Within r2SCAN, LiPdZnGe (F4̄3m, No. 216) is found to have a volume of the unit cell (Z = 4) of 225.6 Å³.